Task: estimate the DFT (r2SCAN) result for Mg3MnS4 [P2/c].
Answer: largest spin moment within a sphere 4.38 μB

Q: What does r2SCAN+rVV10 give for NpLi8Te6 [No. 148]?
A: The largest spin moment within a sphere is 3.27 μB.